Within r²SCAN, CaLaAu4 [I-4m2, No. 119] is found to have a volume of the conventional unit cell (12 atoms) of 295.4 Å³.
Within PBEsol, VCr2Rh9 [P-3m1, No. 164] is found to have a cell volume V (Z = 1) of 157.6 Å³ and a volume per atom of 13.14 Å³.
Within r²SCAN, Hf5PtZn4 [P4/mmm] is found to have a volume of the conventional unit cell (Z = 1) of 177.5 Å³.
Within PBE, TbCo3Ga2 [P6/mmm] is found to have a volume of the unit cell of 268.4 Å³, a number of formula units Z of 3 and a volume per atom of 14.91 Å³.
In2Bi2S5 [P-3m1, No. 164] was studied in r2SCAN+D3(BJ), where its cell volume (Z = 1) equals 218.6 Å³.
Within r²SCAN, Ca7Ti8TcO24 [Pmm2, No. 25] is found to have a conventional cell volume (Z = 1) of 445.6 Å³.
Within r²SCAN, Sr2Mg3Ag2 [C2/m] is found to have a volume of the unit cell of 384.9 Å³ and a number of formula units Z of 2.
Within PBE, Co6NiPtSi8 [R3, No. 146] is found to have a cell volume (hexagonal axes, Z = 3) of 547.4 Å³.
Within r2SCAN+D3(BJ), BaSr3Ca2O6 [C2/m, No. 12] is found to have a unit cell volume (24 atoms) of 397.5 Å³.
LiO [Pnma, No. 62] was studied in r²SCAN, where its cell volume V (16 atoms) equals 128.4 Å³.
Within r²SCAN, Ce4Ir3 [I-43d, No. 220] is found to have a cell volume V (28 atoms) of 670.9 Å³ and a volume per atom of 23.96 Å³.
NiSi2 [Fm-3m, No. 225] was studied in PBEsol, where its conventional cell volume (Z = 4) equals 157.4 Å³.
Within r2SCAN+rVV10, CdAl2Te4 [Pmm2] is found to have a cell volume V (7 atoms) of 227.0 Å³.
Within HSE06, TaP2 [P-1, No. 2] is found to have a volume of the conventional unit cell of 94.30 Å³ and a number of formula units Z of 2.
Within vdW-DF-C09, PbCaZrSnO6 [F-43m, No. 216] is found to have a cell volume V (40 atoms) of 553.9 Å³ and a volume per atom of 13.85 Å³.
Within PBEsol, Y4CuZn2Al [R-3m, No. 166] is found to have a cell volume V (hexagonal axes) of 519.3 Å³ and a number of atoms in the cell of 24.
Within Stillinger-Weber (force field), HgZn3Te4 [P3m1] is found to have a unit-cell volume (8 atoms) of 237.0 Å³.
Within LDA, dhcp Mg [P63/mmc] is found to have a unit cell volume of 86.71 Å³ and a number of atoms in the cell of 4.
Within r2SCAN+D3(BJ)-ATM, rutile SnO2 [P42/mnm] is found to have a cell volume (6 atoms) of 72.15 Å³.
Within r2SCAN+rVV10, Ba5Sb4Te3 [I4/mmm, No. 139] is found to have a unit-cell volume of 934.1 Å³, a number of atoms in the cell of 24 and a volume per atom of 38.92 Å³.
Mg6S2SeTe3 [P3m1, No. 156] was studied in PET-OMat-S (machine-learned potential), where its conventional cell volume equals 349.5 Å³ and its number of atoms in the cell equals 12.
CdSn2Se2Te [P3m1] was studied in PET-OMAD-S (machine-learned potential), where its volume of the conventional unit cell equals 158.7 Å³ and its number of atoms in the cell equals 6.
YTeBr [Pmmn, No. 59] was studied in r2SCAN+D4, where its volume of the unit cell (6 atoms) equals 211.2 Å³ and its volume per atom equals 35.20 Å³.
ThAl4C4 [I4/m, No. 87] was studied in r²SCAN, where its unit cell volume (18 atoms) equals 225.4 Å³ and its volume per atom equals 12.52 Å³.